crystal	symmetry	case	theory	V/N [Å3/atom]
Na2ScBiSe2S2	P2/m	-	PET-MAD-S 1.6 (machine-learned potential)	24
Nb<sub>4</sub>Ta<sub>3</sub>Mo<sub>2</sub>	P-3m1, trigonal	-	r2SCAN+SOC	17
NaRa<sub>4</sub>Sb<sub>3</sub>O<sub>12</sub>	Im-3m, cubic	-	r2SCAN	15
NbTaC2	R-3m	-	rev-vdW-DF2	11
Tl<sub>3</sub>Tb<sub>2</sub>HoS<sub>6</sub>	C2/m, monoclinic	-	r2SCAN+rVV10	26
(Y<sub>0.25</sub>Gd<sub>0.75</sub>)<sub>2</sub>O<sub>3</sub>	Ia-3, cubic	chemically disordered alloy	r2SCAN	16
Fr<sub>2</sub>PtBi<sub>2</sub>	Cmcm, orthorhombic	-	r2SCAN+rVV10	42
YZnSi	P-6m2, hexagonal	-	r2SCAN	20